{"compound": "C10H10AuClN2S2", "space_group": "C2/c", "method": "r²SCAN+rVV10", "electron density of states mass [m_e]": 3.4, "effective density of conduction states at 300 K [per cm³]": 1.6e+20, "distance to the next conduction band [eV]": 0.00, "hole mass [m_e]": 2.5, "hole density of states mass [m_e]": 9.4, "effective density of valence states at 300 K [per cm³]": 7.3e+20}
{"compound": "C14H12O10Pb2S2", "space_group": "P21/c", "method": "r²SCAN+rVV10", "electron density of states mass [m_e]": 8.4, "effective density of conduction states at 300 K [per cm³]": 6.1e+20, "distance to the next conduction band [eV]": 0.00, "hole mass [m_e]": 3.4, "hole density of states mass [m_e]": 5.6, "effective density of valence states at 300 K [per cm³]": 3.3e+20}
{"compound": "CCsKN2", "space_group": "Cm", "method": "r²SCAN", "electron density of states mass [m_e]": 0.62, "effective density of conduction states at 300 K [per cm³]": 1.2e+19, "distance to the next conduction band [eV]": 0.80, "hole mass [m_e]": 2.4, "hole density of states mass [m_e]": 6.3, "effective density of valence states at 300 K [per cm³]": 3.9e+20}
{"compound": "C30H46", "space_group": "P-1", "method": "r²SCAN+rVV10", "electron density of states mass [m_e]": 9.7, "effective density of conduction states at 300 K [per cm³]": 7.5e+20, "distance to the next conduction band [eV]": 0.16, "hole mass [m_e]": 7.0, "hole density of states mass [m_e]": 6.6, "effective density of valence states at 300 K [per cm³]": 4.3e+20}
{"compound": "Ca2MoO6Sr", "space_group": "P21/c", "method": "r²SCAN", "electron density of states mass [m_e]": 1.4, "effective density of conduction states at 300 K [per cm³]": 4.2e+19, "distance to the next conduction band [eV]": 0.13, "hole mass [m_e]": 5.2, "hole density of states mass [m_e]": 6.4, "effective density of valence states at 300 K [per cm³]": 4.1e+20}
{"compound": "GaSb5Sn4", "space_group": "R3m", "method": "r²SCAN+rVV10", "electron density of states mass [m_e]": 1.0, "effective density of conduction states at 300 K [per cm³]": 2.6e+19, "distance to the next conduction band [eV]": 0.24, "hole mass [m_e]": 0.32, "hole density of states mass [m_e]": 1.2, "effective density of valence states at 300 K [per cm³]": 3.5e+19}
{"compound": "GdLa3O14Zr4", "space_group": "R-3m", "method": "r²SCAN", "electron density of states mass [m_e]": 1.9, "effective density of conduction states at 300 K [per cm³]": 6.8e+19, "distance to the next conduction band of its spin [eV]": 0.05, "distance to the conduction bottom of the other spin [eV]": 0.04, "hole mass [m_e]": 2.1, "hole density of states mass [m_e]": 3.8}
{"compound": "Br6K3NaTl2", "space_group": "C2/m", "method": "r²SCAN+rVV10", "electron density of states mass [m_e]": 0.63, "effective density of conduction states at 300 K [per cm³]": 1.2e+19, "distance to the next conduction band [eV]": 1.03, "hole mass [m_e]": 3.5, "hole density of states mass [m_e]": 7.1, "effective density of valence states at 300 K [per cm³]": 4.8e+20}
{"compound": "Br8RaSn3", "space_group": "R-3m", "method": "r²SCAN+rVV10", "electron density of states mass [m_e]": 0.93, "effective density of conduction states at 300 K [per cm³]": 2.2e+19, "distance to the next conduction band [eV]": 0.57, "hole mass [m_e]": 1.6, "hole density of states mass [m_e]": 3.9, "effective density of valence states at 300 K [per cm³]": 1.9e+20}
{"compound": "Cl7K3Sr2", "space_group": "I4/mmm", "method": "r²SCAN+rVV10", "electron density of states mass [m_e]": 0.50, "effective density of conduction states at 300 K [per cm³]": 9e+18, "distance to the next conduction band [eV]": 0.75, "hole mass [m_e]": 8.6, "hole density of states mass [m_e]": 9.1, "effective density of valence states at 300 K [per cm³]": 6.8e+20}
{"compound": "Ba3SrGe2", "space_group": "Ibam", "method": "r²SCAN", "electron density of states mass [m_e]": 0.18, "effective density of conduction states at 300 K [per cm³]": 1.9e+18, "distance to the next conduction band [eV]": 0.37, "hole mass [m_e]": 0.43, "hole density of states mass [m_e]": 0.76, "effective density of valence states at 300 K [per cm³]": 1.7e+19}
{"compound": "Hf2Lu2O7", "space_group": "C2/m", "method": "r²SCAN", "electron density of states mass [m_e]": 0.47, "effective density of conduction states at 300 K [per cm³]": 8.1e+18, "distance to the next conduction band [eV]": 1.19, "hole mass [m_e]": 2.2, "hole density of states mass [m_e]": 2.5, "effective density of valence states at 300 K [per cm³]": 1e+20}
{"compound": "VP4O12", "space_group": "C2/c", "method": "r²SCAN+U", "electron density of states mass [m_e]": 29, "effective density of conduction states at 300 K [per cm³]": 4e+21, "distance to the next conduction band of its spin [eV]": 0.00, "hole mass [m_e]": 21, "hole density of states mass [m_e]": 16, "effective density of valence states at 300 K [per cm³]": 1.6e+21}
{"compound": "BaO5SiZr", "space_group": "C2/c", "method": "r²SCAN", "electron density of states mass [m_e]": 1.4, "effective density of conduction states at 300 K [per cm³]": 4.1e+19, "distance to the next conduction band [eV]": 0.34, "hole mass [m_e]": 2.9, "hole density of states mass [m_e]": 7.2, "effective density of valence states at 300 K [per cm³]": 4.9e+20}
{"compound": "MgS4TiY", "space_group": "Imma", "method": "r²SCAN", "electron density of states mass [m_e]": 0.74, "effective density of conduction states at 300 K [per cm³]": 1.6e+19, "distance to the next conduction band of its spin [eV]": 0.09, "hole mass [m_e]": 4.2, "hole density of states mass [m_e]": 5.7, "effective density of valence states at 300 K [per cm³]": 3.4e+20}
{"compound": "Al3O8Pb2Sm", "space_group": "Pn-3m", "method": "r²SCAN", "electron density of states mass [m_e]": 1.7, "effective density of conduction states at 300 K [per cm³]": 5.7e+19, "distance to the next conduction band [eV]": 0.00, "hole mass [m_e]": 3.0, "hole density of states mass [m_e]": 6.5, "effective density of valence states at 300 K [per cm³]": 4.2e+20}
{"compound": "CHO", "space_group": "P-1", "method": "r²SCAN+rVV10", "electron density of states mass [m_e]": 3.6, "effective density of conduction states at 300 K [per cm³]": 1.7e+20, "distance to the next conduction band [eV]": 1.11, "hole mass [m_e]": 6.0, "hole density of states mass [m_e]": 13, "effective density of valence states at 300 K [per cm³]": 1.2e+21}
{"compound": "BaSr(CN2)Cl2", "space_group": "Cm", "method": "r²SCAN", "electron density of states mass [m_e]": 0.51, "effective density of conduction states at 300 K [per cm³]": 9e+18, "distance to the next conduction band [eV]": 0.46, "hole mass [m_e]": 5.9, "hole density of states mass [m_e]": 10, "effective density of valence states at 300 K [per cm³]": 7.9e+20}
{"compound": "C9H14CuF3O3S", "space_group": "P-1", "method": "r²SCAN+rVV10", "electron density of states mass [m_e]": 7.1, "effective density of conduction states at 300 K [per cm³]": 4.8e+20, "distance to the next conduction band [eV]": 0.03, "hole density of states mass [m_e]": 24, "effective density of valence states at 300 K [per cm³]": 2.9e+21, "distance to the next valence band [eV]": 0.00}
{"compound": "Cs4CuO2RbSe", "space_group": "P4/mmm", "method": "r²SCAN+rVV10", "electron density of states mass [m_e]": 0.63, "effective density of conduction states at 300 K [per cm³]": 1.3e+19, "distance to the next conduction band [eV]": 0.98, "hole mass [m_e]": 2.7, "hole density of states mass [m_e]": 9.0, "effective density of valence states at 300 K [per cm³]": 6.8e+20}
{"compound": "AlPt2SbZr2", "space_group": "I-42d", "method": "r²SCAN", "electron density of states mass [m_e]": 1.3, "effective density of conduction states at 300 K [per cm³]": 3.7e+19, "distance to the next conduction band [eV]": 0.00, "hole mass [m_e]": 2.0, "hole density of states mass [m_e]": 6.7, "effective density of valence states at 300 K [per cm³]": 4.4e+20}
{"compound": "BaF2O7Si2Y2", "space_group": "P-1", "method": "r²SCAN", "electron density of states mass [m_e]": 1.0, "effective density of conduction states at 300 K [per cm³]": 2.5e+19, "distance to the next conduction band [eV]": 0.25, "hole mass [m_e]": 10, "hole density of states mass [m_e]": 7.9, "effective density of valence states at 300 K [per cm³]": 5.5e+20}
{"compound": "HgO4PbRb2", "space_group": "C2", "method": "r²SCAN", "electron density of states mass [m_e]": 0.64, "effective density of conduction states at 300 K [per cm³]": 1.3e+19, "distance to the next conduction band [eV]": 3.03, "hole mass [m_e]": 3.1, "hole density of states mass [m_e]": 4.5, "effective density of valence states at 300 K [per cm³]": 2.4e+20}
{"compound": "BiCsSe2", "space_group": "R-3m", "method": "r²SCAN+rVV10", "electron density of states mass [m_e]": 0.29, "effective density of conduction states at 300 K [per cm³]": 3.9e+18, "distance to the next conduction band [eV]": 1.29, "hole mass [m_e]": 1.0, "hole density of states mass [m_e]": 6.4, "effective density of valence states at 300 K [per cm³]": 4e+20}